First-principles data

According to r2SCAN+rVV10, amorphous Sb6Se94 (remark: a learned potential made the glass) has a specific heat capacity in the harmonic approximation at 100 K of 0.226 J g⁻¹ K⁻¹, a specific heat capacity in the harmonic approximation at 150 K of 0.262 J g⁻¹ K⁻¹, a specific heat capacity in the harmonic approximation at 200 K of 0.279 J g⁻¹ K⁻¹, a specific heat capacity in the harmonic approximation at 250 K of 0.288 J g⁻¹ K⁻¹, a specific heat capacity in the harmonic approximation at 300 K of 0.293 J g⁻¹ K⁻¹ and a specific heat capacity in the harmonic approximation at 400 K of 0.299 J g⁻¹ K⁻¹.

At the r2SCAN+rVV10 level, amorphous 30.1La$_{2}$O$_{3}$-49.6HfO$_{2}$-20.3Al$_{2}$O$_{3}$ (mol%) (remark: a learned potential made the glass) shows a specific heat capacity in the harmonic approximation at 100 K of 0.150 J g⁻¹ K⁻¹, a specific heat capacity in the harmonic approximation at 150 K of 0.220 J g⁻¹ K⁻¹, a specific heat capacity in the harmonic approximation at 200 K of 0.274 J g⁻¹ K⁻¹, a specific heat capacity in the harmonic approximation at 250 K of 0.313 J g⁻¹ K⁻¹, a specific heat capacity in the harmonic approximation at 300 K of 0.343 J g⁻¹ K⁻¹ and a specific heat capacity in the harmonic approximation at 400 K of 0.380 J g⁻¹ K⁻¹.

According to r2SCAN+rVV10, amorphous 56.9Al$_{2}$O$_{3}$-37.4HfO$_{2}$-5.7Nb$_{2}$O$_{5}$ (mol%) (remark: a learned potential made the glass) has a specific heat capacity in the harmonic approximation at 100 K of 0.158 J g⁻¹ K⁻¹, a specific heat capacity in the harmonic approximation at 150 K of 0.263 J g⁻¹ K⁻¹, a specific heat capacity in the harmonic approximation at 200 K of 0.355 J g⁻¹ K⁻¹, a specific heat capacity in the harmonic approximation at 250 K of 0.429 J g⁻¹ K⁻¹, a specific heat capacity in the harmonic approximation at 300 K of 0.486 J g⁻¹ K⁻¹ and a specific heat capacity in the harmonic approximation at 400 K of 0.564 J g⁻¹ K⁻¹.

At the r2SCAN+rVV10 level, amorphous 71.8SiO$_{2}$-17.6B$_{2}$O$_{3}$-10.6ZrO$_{2}$ (mol%) (remark: a learned potential made the glass) shows a specific heat capacity in the harmonic approximation at 500 K of 0.936 J g⁻¹ K⁻¹ and a specific heat capacity in the harmonic approximation at 600 K of 1.00 J g⁻¹ K⁻¹.

According to r2SCAN+rVV10, amorphous Ga17Sb15Te62Se6 (remark: a learned potential made the glass) has a specific heat capacity in the harmonic approximation at 100 K of 0.176 J g⁻¹ K⁻¹, a specific heat capacity in the harmonic approximation at 150 K of 0.197 J g⁻¹ K⁻¹, a specific heat capacity in the harmonic approximation at 200 K of 0.206 J g⁻¹ K⁻¹, a specific heat capacity in the harmonic approximation at 250 K of 0.210 J g⁻¹ K⁻¹, a specific heat capacity in the harmonic approximation at 300 K of 0.213 J g⁻¹ K⁻¹ and a specific heat capacity in the harmonic approximation at 400 K of 0.215 J g⁻¹ K⁻¹.

According to r2SCAN+rVV10, amorphous Si$_{0.81}$Mg$_{0.19}$O$_{1.576}$N$_{0.156}$ (remark: a learned potential made the glass) has a specific heat capacity in the harmonic approximation at 500 K of 0.987 J g⁻¹ K⁻¹ and a specific heat capacity in the harmonic approximation at 600 K of 1.05 J g⁻¹ K⁻¹.

According to r2SCAN+rVV10, amorphous Hf53Ba35Zr12 oxide (remark: a learned potential made the glass) has a specific heat capacity in the harmonic approximation at 100 K of 0.144 J g⁻¹ K⁻¹, a specific heat capacity in the harmonic approximation at 150 K of 0.199 J g⁻¹ K⁻¹, a specific heat capacity in the harmonic approximation at 200 K of 0.241 J g⁻¹ K⁻¹, a specific heat capacity in the harmonic approximation at 250 K of 0.271 J g⁻¹ K⁻¹, a specific heat capacity in the harmonic approximation at 300 K of 0.293 J g⁻¹ K⁻¹ and a specific heat capacity in the harmonic approximation at 400 K of 0.320 J g⁻¹ K⁻¹.

According to r2SCAN+rVV10, amorphous 37.6B$_{2}$O$_{3}$-58.2SiO$_{2}$-4.3P$_{2}$O$_{5}$ (mol%) (remark: a learned potential made the glass; the cells have voids) has a specific heat capacity in the harmonic approximation at 100 K of 0.303 J g⁻¹ K⁻¹, a specific heat capacity in the harmonic approximation at 150 K of 0.451 J g⁻¹ K⁻¹, a specific heat capacity in the harmonic approximation at 200 K of 0.582 J g⁻¹ K⁻¹, a specific heat capacity in the harmonic approximation at 250 K of 0.696 J g⁻¹ K⁻¹, a specific heat capacity in the harmonic approximation at 300 K of 0.796 J g⁻¹ K⁻¹ and a specific heat capacity in the harmonic approximation at 400 K of 0.956 J g⁻¹ K⁻¹.

At the r2SCAN+rVV10 level, amorphous As$_{33}$Se$_{53}$S$_{14}$ (remark: a learned potential made the glass) shows a specific heat capacity in the harmonic approximation at 100 K of 0.237 J g⁻¹ K⁻¹, a specific heat capacity in the harmonic approximation at 150 K of 0.284 J g⁻¹ K⁻¹, a specific heat capacity in the harmonic approximation at 200 K of 0.309 J g⁻¹ K⁻¹, a specific heat capacity in the harmonic approximation at 250 K of 0.322 J g⁻¹ K⁻¹, a specific heat capacity in the harmonic approximation at 300 K of 0.330 J g⁻¹ K⁻¹ and a specific heat capacity in the harmonic approximation at 400 K of 0.339 J g⁻¹ K⁻¹.

At the r2SCAN+rVV10 level, amorphous 45.4ZnO-30.9GeO$_{2}$-20.6WO$_{3}$-3.1In$_{2}$O$_{3}$ (mol%) (remark: a learned potential made the glass) shows a specific heat capacity in the harmonic approximation at 100 K of 0.196 J g⁻¹ K⁻¹, a specific heat capacity in the harmonic approximation at 150 K of 0.276 J g⁻¹ K⁻¹, a specific heat capacity in the harmonic approximation at 200 K of 0.336 J g⁻¹ K⁻¹, a specific heat capacity in the harmonic approximation at 250 K of 0.381 J g⁻¹ K⁻¹, a specific heat capacity in the harmonic approximation at 300 K of 0.416 J g⁻¹ K⁻¹ and a specific heat capacity in the harmonic approximation at 400 K of 0.463 J g⁻¹ K⁻¹.

At the r2SCAN+rVV10 level, amorphous Si$_{0.69}$Mg$_{0.31}$O$_{1.127}$N$_{0.376}$ (remark: a learned potential made the glass) shows a specific heat capacity in the harmonic approximation at 100 K of 0.249 J g⁻¹ K⁻¹, a specific heat capacity in the harmonic approximation at 150 K of 0.415 J g⁻¹ K⁻¹, a specific heat capacity in the harmonic approximation at 200 K of 0.556 J g⁻¹ K⁻¹, a specific heat capacity in the harmonic approximation at 250 K of 0.672 J g⁻¹ K⁻¹, a specific heat capacity in the harmonic approximation at 300 K of 0.767 J g⁻¹ K⁻¹ and a specific heat capacity in the harmonic approximation at 400 K of 0.907 J g⁻¹ K⁻¹.

At the r2SCAN+rVV10 level, amorphous Zn60In40 oxide (remark: a learned potential made the glass) shows a specific heat capacity in the harmonic approximation at 500 K of 0.483 J g⁻¹ K⁻¹ and a specific heat capacity in the harmonic approximation at 600 K of 0.495 J g⁻¹ K⁻¹.

According to r2SCAN+rVV10, amorphous 87TiO$_{2}$·9.3SiO$_{2}$·3.6Nb$_{2}$O$_{5}$ (remark: a learned potential made the glass) has a specific heat capacity in the harmonic approximation at 500 K of 0.803 J g⁻¹ K⁻¹ and a specific heat capacity in the harmonic approximation at 600 K of 0.835 J g⁻¹ K⁻¹.

According to r2SCAN+rVV10, amorphous Ge$_{28}$As$_{41}$Te$_{24}$Se$_{7}$ (remark: a learned potential made the glass) has a specific heat capacity in the harmonic approximation at 100 K of 0.203 J g⁻¹ K⁻¹, a specific heat capacity in the harmonic approximation at 150 K of 0.241 J g⁻¹ K⁻¹, a specific heat capacity in the harmonic approximation at 200 K of 0.258 J g⁻¹ K⁻¹, a specific heat capacity in the harmonic approximation at 250 K of 0.268 J g⁻¹ K⁻¹, a specific heat capacity in the harmonic approximation at 300 K of 0.273 J g⁻¹ K⁻¹ and a specific heat capacity in the harmonic approximation at 400 K of 0.279 J g⁻¹ K⁻¹.

According to r2SCAN+rVV10, amorphous Hf$_{0.51}$La$_{0.29}$Sc$_{0.2}$O$_{1.298}$N$_{0.305}$ (remark: a learned potential made the glass) has a specific heat capacity in the harmonic approximation at 100 K of 0.137 J g⁻¹ K⁻¹, a specific heat capacity in the harmonic approximation at 150 K of 0.200 J g⁻¹ K⁻¹, a specific heat capacity in the harmonic approximation at 200 K of 0.248 J g⁻¹ K⁻¹, a specific heat capacity in the harmonic approximation at 250 K of 0.283 J g⁻¹ K⁻¹, a specific heat capacity in the harmonic approximation at 300 K of 0.308 J g⁻¹ K⁻¹ and a specific heat capacity in the harmonic approximation at 400 K of 0.339 J g⁻¹ K⁻¹.

At the r2SCAN+rVV10 level, amorphous 65.4HfO$_{2}$-23.5La$_{2}$O$_{3}$-11.1ZrO$_{2}$ (mol%) (remark: a learned potential made the glass) shows a specific heat capacity in the harmonic approximation at 500 K of 0.346 J g⁻¹ K⁻¹ and a specific heat capacity in the harmonic approximation at 600 K of 0.355 J g⁻¹ K⁻¹.

According to r2SCAN+rVV10, amorphous As13Se41S31Te15 (remark: a learned potential made the glass) has a specific heat capacity in the harmonic approximation at 100 K of 0.236 J g⁻¹ K⁻¹, a specific heat capacity in the harmonic approximation at 150 K of 0.281 J g⁻¹ K⁻¹, a specific heat capacity in the harmonic approximation at 200 K of 0.305 J g⁻¹ K⁻¹, a specific heat capacity in the harmonic approximation at 250 K of 0.319 J g⁻¹ K⁻¹, a specific heat capacity in the harmonic approximation at 300 K of 0.328 J g⁻¹ K⁻¹ and a specific heat capacity in the harmonic approximation at 400 K of 0.337 J g⁻¹ K⁻¹.

According to r2SCAN+rVV10, amorphous 80Al$_{2}$O$_{3}$·12Sc$_{2}$O$_{3}$·8La$_{2}$O$_{3}$ (remark: a learned potential made the glass) has a specific heat capacity in the harmonic approximation at 100 K of 0.217 J g⁻¹ K⁻¹, a specific heat capacity in the harmonic approximation at 150 K of 0.364 J g⁻¹ K⁻¹, a specific heat capacity in the harmonic approximation at 200 K of 0.490 J g⁻¹ K⁻¹, a specific heat capacity in the harmonic approximation at 250 K of 0.593 J g⁻¹ K⁻¹, a specific heat capacity in the harmonic approximation at 300 K of 0.673 J g⁻¹ K⁻¹ and a specific heat capacity in the harmonic approximation at 400 K of 0.783 J g⁻¹ K⁻¹.

At the r2SCAN+rVV10 level, amorphous Ge$_{25}$Se$_{70}$S$_{5}$ (remark: a learned potential made the glass) shows a specific heat capacity in the harmonic approximation at 100 K of 0.219 J g⁻¹ K⁻¹, a specific heat capacity in the harmonic approximation at 150 K of 0.265 J g⁻¹ K⁻¹, a specific heat capacity in the harmonic approximation at 200 K of 0.290 J g⁻¹ K⁻¹, a specific heat capacity in the harmonic approximation at 250 K of 0.303 J g⁻¹ K⁻¹, a specific heat capacity in the harmonic approximation at 300 K of 0.312 J g⁻¹ K⁻¹ and a specific heat capacity in the harmonic approximation at 400 K of 0.320 J g⁻¹ K⁻¹.

At the r2SCAN+rVV10 level, amorphous Ti50Bi45Ge5 oxide (remark: a learned potential made the glass) shows a specific heat capacity in the harmonic approximation at 100 K of 0.162 J g⁻¹ K⁻¹, a specific heat capacity in the harmonic approximation at 150 K of 0.233 J g⁻¹ K⁻¹, a specific heat capacity in the harmonic approximation at 200 K of 0.288 J g⁻¹ K⁻¹, a specific heat capacity in the harmonic approximation at 250 K of 0.329 J g⁻¹ K⁻¹, a specific heat capacity in the harmonic approximation at 300 K of 0.358 J g⁻¹ K⁻¹ and a specific heat capacity in the harmonic approximation at 400 K of 0.395 J g⁻¹ K⁻¹.

At the r2SCAN+rVV10 level, amorphous Si59Li30B11 oxide (remark: a learned potential made the glass) shows a specific heat capacity in the harmonic approximation at 500 K of 1.12 J g⁻¹ K⁻¹ and a specific heat capacity in the harmonic approximation at 600 K of 1.20 J g⁻¹ K⁻¹.

At the r2SCAN+rVV10 level, amorphous Si28Sb14Ge12Se46 (remark: a learned potential made the glass) shows a specific heat capacity in the harmonic approximation at 500 K of 0.343 J g⁻¹ K⁻¹ and a specific heat capacity in the harmonic approximation at 600 K of 0.347 J g⁻¹ K⁻¹.

At the r2SCAN+rVV10 level, amorphous 65.5ZnO-17Ga$_{2}$O$_{3}$-17.5ZrO$_{2}$ (mol%) (remark: a learned potential made the glass) shows a specific heat capacity in the harmonic approximation at 500 K of 0.567 J g⁻¹ K⁻¹ and a specific heat capacity in the harmonic approximation at 600 K of 0.584 J g⁻¹ K⁻¹.

According to r2SCAN+rVV10, amorphous Si$_{71}$C$_{23}$O$_{6}$ (mass density 2.424 g cm⁻³) (remark: a learned potential made the glass) has a specific heat capacity in the harmonic approximation at 500 K of 0.911 J g⁻¹ K⁻¹ and a specific heat capacity in the harmonic approximation at 600 K of 0.950 J g⁻¹ K⁻¹.

According to r2SCAN+rVV10, amorphous Ge17Ag5Se50S28 (remark: a learned potential made the glass) has a specific heat capacity in the harmonic approximation at 500 K of 0.366 J g⁻¹ K⁻¹ and a specific heat capacity in the harmonic approximation at 600 K of 0.369 J g⁻¹ K⁻¹.

According to r2SCAN+rVV10, amorphous Si$_{0.53}$Al$_{0.47}$O$_{1.24}$N$_{0.35}$ (remark: a learned potential made the glass) has a specific heat capacity in the harmonic approximation at 500 K of 0.987 J g⁻¹ K⁻¹ and a specific heat capacity in the harmonic approximation at 600 K of 1.05 J g⁻¹ K⁻¹.

According to r2SCAN+rVV10, amorphous Ge$_{31}$Sb$_{36}$Se$_{33}$ (remark: a learned potential made the glass) has a specific heat capacity in the harmonic approximation at 100 K of 0.199 J g⁻¹ K⁻¹, a specific heat capacity in the harmonic approximation at 150 K of 0.232 J g⁻¹ K⁻¹, a specific heat capacity in the harmonic approximation at 200 K of 0.247 J g⁻¹ K⁻¹, a specific heat capacity in the harmonic approximation at 250 K of 0.254 J g⁻¹ K⁻¹, a specific heat capacity in the harmonic approximation at 300 K of 0.259 J g⁻¹ K⁻¹ and a specific heat capacity in the harmonic approximation at 400 K of 0.264 J g⁻¹ K⁻¹.

At the r2SCAN+rVV10 level, amorphous 44.4TiO$_{2}$-38.6ZrO$_{2}$-17Nb$_{2}$O$_{5}$ (mol%) (remark: a learned potential made the glass) shows a specific heat capacity in the harmonic approximation at 500 K of 0.631 J g⁻¹ K⁻¹ and a specific heat capacity in the harmonic approximation at 600 K of 0.654 J g⁻¹ K⁻¹.

At the r2SCAN+rVV10 level, amorphous Ge$_{31}$As$_{11}$Sb$_{16}$Se$_{42}$ (remark: a learned potential made the glass) shows a specific heat capacity in the harmonic approximation at 100 K of 0.212 J g⁻¹ K⁻¹, a specific heat capacity in the harmonic approximation at 150 K of 0.251 J g⁻¹ K⁻¹, a specific heat capacity in the harmonic approximation at 200 K of 0.270 J g⁻¹ K⁻¹, a specific heat capacity in the harmonic approximation at 250 K of 0.280 J g⁻¹ K⁻¹, a specific heat capacity in the harmonic approximation at 300 K of 0.285 J g⁻¹ K⁻¹ and a specific heat capacity in the harmonic approximation at 400 K of 0.291 J g⁻¹ K⁻¹.

At the r2SCAN+rVV10 level, amorphous As$_{7}$Se$_{93}$ (remark: a learned potential made the glass) shows a specific heat capacity in the harmonic approximation at 100 K of 0.230 J g⁻¹ K⁻¹, a specific heat capacity in the harmonic approximation at 150 K of 0.268 J g⁻¹ K⁻¹, a specific heat capacity in the harmonic approximation at 200 K of 0.287 J g⁻¹ K⁻¹, a specific heat capacity in the harmonic approximation at 250 K of 0.297 J g⁻¹ K⁻¹, a specific heat capacity in the harmonic approximation at 300 K of 0.303 J g⁻¹ K⁻¹ and a specific heat capacity in the harmonic approximation at 400 K of 0.309 J g⁻¹ K⁻¹.

According to r2SCAN, Cu$_{25}$Nb$_{18.8}$Ni$_{18.8}$Ti$_{18.8}$Zr$_{18.8}$ glass (remark: a learned potential made the glass) has a specific heat capacity in the harmonic approximation at 500 K of 0.347 J g⁻¹ K⁻¹ and a specific heat capacity in the harmonic approximation at 600 K of 0.349 J g⁻¹ K⁻¹.

At the r2SCAN+rVV10 level, amorphous Si91La9 oxide (remark: a learned potential made the glass; the cells have voids) shows a specific heat capacity in the harmonic approximation at 500 K of 0.844 J g⁻¹ K⁻¹ and a specific heat capacity in the harmonic approximation at 600 K of 0.898 J g⁻¹ K⁻¹.